Calculated properties

Y2PtZn [No. 11]
functional: r2SCAN
stiffness matrix element C11: 114 GPa
stiffness matrix element C12: 74.0 GPa
stiffness matrix element C13: 68.7 GPa
stiffness matrix element C22: 122 GPa
stiffness matrix element C23: 68.4 GPa
stiffness matrix element C33: 89.0 GPa

CsCl-type RuGa
functional: r2SCAN
stiffness matrix element C11: 332 GPa
stiffness matrix element C12: 175 GPa
stiffness matrix element C44: 124 GPa

CaY2ScSe4 [No. 10]
functional: r2SCAN
stiffness matrix element C44: 61.6 GPa
stiffness matrix element C55: 61.9 GPa
stiffness matrix element C66: 45.1 GPa
stiffness matrix element C15: -24.3 GPa
stiffness matrix element C25: 25.6 GPa
stiffness matrix element C35: -1.0 GPa

MnTi2Se2S2 [No. 12]
functional: r2SCAN
stiffness matrix element C44: 39.5 GPa
stiffness matrix element C55: 33.6 GPa
stiffness matrix element C66: 46.2 GPa
stiffness matrix element C15: -1.9 GPa
stiffness matrix element C25: -1.9 GPa
stiffness matrix element C35: -8.5 GPa

Y4Sc2C3S3 [No. 15]
functional: r2SCAN
stiffness matrix element C11: 225 GPa
stiffness matrix element C12: 64.4 GPa
stiffness matrix element C13: 53.1 GPa
stiffness matrix element C22: 226 GPa
stiffness matrix element C23: 52.4 GPa
stiffness matrix element C33: 242 GPa

RuIrCu [No. 129]
functional: r2SCAN
stiffness matrix element C11: 516 GPa
stiffness matrix element C12: 144 GPa
stiffness matrix element C13: 192 GPa
stiffness matrix element C33: 323 GPa
stiffness matrix element C44: 161 GPa
stiffness matrix element C66: 144 GPa

CaP [No. 189]
functional: r2SCAN
stiffness matrix element C11: 106 GPa
stiffness matrix element C12: 38.0 GPa
stiffness matrix element C13: 26.9 GPa
stiffness matrix element C33: 114 GPa
stiffness matrix element C44: 35.6 GPa

NiSc7I12 [No. 148]
functional: r2SCAN+rVV10
stiffness matrix element C15: 0.8 GPa

C8H4K2O4 [P21/c]
functional: r2SCAN+rVV10
stiffness matrix element C46: -1.8 GPa

Ca2CeThP4 [No. 10]
functional: r2SCAN+rVV10
stiffness matrix element C46: 11.6 GPa

Y4Pd3Ga [No. 25]
functional: r2SCAN
stiffness matrix element C11: 104 GPa
stiffness matrix element C12: 71.8 GPa
stiffness matrix element C13: 59.4 GPa
stiffness matrix element C22: 116 GPa
stiffness matrix element C23: 73.8 GPa
stiffness matrix element C33: 125 GPa

CsCl-type MnHg
functional: r2SCAN
stiffness matrix element C11: 79.6 GPa
stiffness matrix element C12: 79.6 GPa
stiffness matrix element C44: 51.4 GPa

Y2Cu3Zn2 [No. 12]
functional: r2SCAN
stiffness matrix element C44: 36.4 GPa
stiffness matrix element C55: 22.8 GPa
stiffness matrix element C66: 29.1 GPa
stiffness matrix element C15: -8.2 GPa
stiffness matrix element C25: -9.2 GPa
stiffness matrix element C35: 4.9 GPa

Sc5Ru4In [P4/mmm]
functional: r2SCAN
stiffness matrix element C11: 240 GPa
stiffness matrix element C12: 71.8 GPa
stiffness matrix element C13: 81.2 GPa
stiffness matrix element C33: 170 GPa
stiffness matrix element C44: 48.0 GPa
stiffness matrix element C66: 47.1 GPa

Sr5Au2Sn [No. 140]
functional: r2SCAN
stiffness matrix element C11: 52.7 GPa
stiffness matrix element C12: 23.7 GPa
stiffness matrix element C13: 24.4 GPa
stiffness matrix element C33: 33.7 GPa
stiffness matrix element C44: 16.9 GPa
stiffness matrix element C66: 18.8 GPa

LiMnP3O9 [P212121]
functional: r2SCAN+U and HSE06
stiffness matrix element C44: 23.6 GPa
stiffness matrix element C55: 39.8 GPa
stiffness matrix element C66: 49.9 GPa

C16H10O2S [No. 2]
functional: r2SCAN+rVV10
stiffness matrix element C45: -0.2 GPa
stiffness matrix element C46: -2.1 GPa
stiffness matrix element C56: 2.2 GPa

Cs2UO2Br4 [P21/c]
functional: r2SCAN+rVV10
stiffness matrix element C46: 0.0 GPa

RbSmO2 [No. 166]
functional: r2SCAN
stiffness matrix element C11: 183 GPa
stiffness matrix element C12: 53.8 GPa
stiffness matrix element C13: 35.5 GPa
stiffness matrix element C33: 135 GPa
stiffness matrix element C44: 30.7 GPa
stiffness matrix element C14: 5.2 GPa

CaTiSi2O7 [No. 5]
functional: r2SCAN
stiffness matrix element C44: 61.1 GPa
stiffness matrix element C55: 100 GPa
stiffness matrix element C66: 61.4 GPa
stiffness matrix element C15: -3.1 GPa
stiffness matrix element C25: 40.4 GPa
stiffness matrix element C35: 21.0 GPa

CsAcS2 [R-3m]
functional: r2SCAN+rVV10
stiffness matrix element C11: 71.9 GPa
stiffness matrix element C12: 23.1 GPa
stiffness matrix element C13: 24.2 GPa
stiffness matrix element C33: 60.1 GPa
stiffness matrix element C44: 20.6 GPa
stiffness matrix element C14: 8.2 GPa

Y3CoPd [No. 11]
functional: r2SCAN
stiffness matrix element C46: -0.7 GPa

Sr8Ga3N8 [No. 12]
functional: r2SCAN
stiffness matrix element C11: 108 GPa
stiffness matrix element C12: 40.5 GPa
stiffness matrix element C13: 21.8 GPa
stiffness matrix element C22: 131 GPa
stiffness matrix element C23: 45.7 GPa
stiffness matrix element C33: 97.0 GPa

Sc5Rh4Pt [No. 123]
functional: r2SCAN
stiffness matrix element C11: 202 GPa
stiffness matrix element C12: 132 GPa
stiffness matrix element C13: 121 GPa
stiffness matrix element C33: 206 GPa
stiffness matrix element C44: 56.0 GPa
stiffness matrix element C66: 59.9 GPa

MnPd5 [P-62m]
functional: r2SCAN
stiffness matrix element C11: 242 GPa
stiffness matrix element C12: 141 GPa
stiffness matrix element C13: 121 GPa
stiffness matrix element C33: 265 GPa
stiffness matrix element C44: 44.3 GPa

NiIr2Ga3 [No. 123]
functional: r2SCAN
stiffness matrix element C11: 328 GPa
stiffness matrix element C12: 146 GPa
stiffness matrix element C13: 195 GPa
stiffness matrix element C33: 243 GPa
stiffness matrix element C44: 84.5 GPa
stiffness matrix element C66: 78.9 GPa

La4Co3FeO12 [No. 2]
functional: r2SCAN+U
stiffness matrix element C45: -6.9 GPa
stiffness matrix element C46: 9.2 GPa
stiffness matrix element C56: 7.9 GPa

Y5ZrZn6 [Cmmm]
functional: r2SCAN
stiffness matrix element C11: 132 GPa
stiffness matrix element C12: 28.9 GPa
stiffness matrix element C13: 51.2 GPa
stiffness matrix element C22: 128 GPa
stiffness matrix element C23: 57.1 GPa
stiffness matrix element C33: 104 GPa

SiTeS [No. 14]
functional: r2SCAN+rVV10
stiffness matrix element C46: -7.0 GPa

Ni2MnSe4 [C2/m]
functional: r2SCAN
stiffness matrix element C46: -2.9 GPa

PbTiO3 [P21/m]
functional: r2SCAN
stiffness matrix element C46: -4.9 GPa

SrAuAl2 [No. 63]
functional: r2SCAN
stiffness matrix element C44: 31.4 GPa
stiffness matrix element C55: 60.3 GPa
stiffness matrix element C66: 27.8 GPa